{"compound": "Zr4BN3", "space_group": "Pm-3m", "method": "r2SCAN", "energy above hull [meV/atom]": 21, "cohesive energy [eV/atom]": 7.08, "states at Fermi level [per eV per atom]": 0.30, "unenhanced Sommerfeld coefficient [mJ/(mol K²)]": 5.60, "density [g/cm³]": 6.87}
{"compound": "MgLa2N", "space_group": "Imma, orthorhombic", "method": "r²SCAN+rVV10", "energy above hull [meV/atom]": 115, "cohesive energy [eV/atom]": 4.53, "states at Fermi level [per eV per atom]": 0.84, "unenhanced Sommerfeld coefficient [mJ/(mol K²)]": 7.88, "density [g/cm³]": 4.75}
{"compound": "PtZrP", "space_group": "P-6m2, hexagonal", "method": "r2SCAN", "energy above hull [meV/atom]": 61, "cohesive energy [eV/atom]": 6.14, "states at Fermi level [per eV per atom]": 0.57, "unenhanced Sommerfeld coefficient [mJ/(mol K²)]": 4.05, "density [g/cm³]": 10.33, "formation energy with spin-orbit coupling [eV/atom]": -1.214}
{"compound": "AuHf2Si2", "space_group": "P4/mbm, tetragonal", "method": "r2SCAN", "energy above hull [meV/atom]": 57, "cohesive energy [eV/atom]": 5.75, "states at Fermi level [per eV per atom]": 0.38, "unenhanced Sommerfeld coefficient [mJ/(mol K²)]": 4.50, "density [g/cm³]": 12.04, "formation energy with spin-orbit coupling [eV/atom]": -0.666}
{"compound": "GaPtV", "space_group": "P21/m, monoclinic", "method": "r2SCAN", "energy above hull [meV/atom]": 59, "cohesive energy [eV/atom]": 4.97, "states at Fermi level [per eV per atom]": 0.44, "unenhanced Sommerfeld coefficient [mJ/(mol K²)]": 3.12, "density [g/cm³]": 11.97, "formation energy with spin-orbit coupling [eV/atom]": -0.555}
{"compound": "InRhMg3", "space_group": "Cmcm, orthorhombic", "method": "r2SCAN", "energy above hull [meV/atom]": 0.0, "cohesive energy [eV/atom]": 2.97, "states at Fermi level [per eV per atom]": 0.32, "unenhanced Sommerfeld coefficient [mJ/(mol K²)]": 3.80, "density [g/cm³]": 4.95}
{"compound": "NiTeS2", "space_group": "R-3m, rhombohedral", "method": "r2SCAN", "energy above hull [meV/atom]": 120, "cohesive energy [eV/atom]": 3.41, "states at Fermi level [per eV per atom]": 0.47, "unenhanced Sommerfeld coefficient [mJ/(mol K²)]": 4.44, "density [g/cm³]": 5.21, "formation energy with spin-orbit coupling [eV/atom]": -0.201}
{"compound": "Ga12MnLa4", "space_group": "Im-3m, cubic", "method": "r2SCAN", "energy above hull [meV/atom]": 101, "cohesive energy [eV/atom]": 3.68, "states at Fermi level [per eV per atom]": 0.40, "unenhanced Sommerfeld coefficient [mJ/(mol K²)]": 16.1, "density [g/cm³]": 6.74}
{"compound": "Ga3Pt2Sr4", "space_group": "C2/m, monoclinic", "method": "r2SCAN", "energy above hull [meV/atom]": 89, "cohesive energy [eV/atom]": 3.67, "states at Fermi level [per eV per atom]": 0.38, "unenhanced Sommerfeld coefficient [mJ/(mol K²)]": 8.10, "density [g/cm³]": 6.47, "formation energy with spin-orbit coupling [eV/atom]": -0.652}
{"compound": "In14Co7Zr9", "space_group": "Fm-3m, cubic", "method": "r2SCAN", "energy above hull [meV/atom]": 17, "cohesive energy [eV/atom]": 4.27, "states at Fermi level [per eV per atom]": 0.26, "unenhanced Sommerfeld coefficient [mJ/(mol K²)]": 18.3, "density [g/cm³]": 8.06}
{"compound": "La2PSe", "space_group": "Pmmn", "method": "r²SCAN+rVV10", "energy above hull [meV/atom]": 6, "cohesive energy [eV/atom]": 5.80, "states at Fermi level [per eV per atom]": 0.34, "unenhanced Sommerfeld coefficient [mJ/(mol K²)]": 3.16, "density [g/cm³]": 5.78}
{"compound": "Rh6SrP4", "space_group": "P-6m2, hexagonal", "method": "r2SCAN", "energy above hull [meV/atom]": 102, "cohesive energy [eV/atom]": 5.22, "states at Fermi level [per eV per atom]": 0.49, "unenhanced Sommerfeld coefficient [mJ/(mol K²)]": 12.6, "density [g/cm³]": 8.68}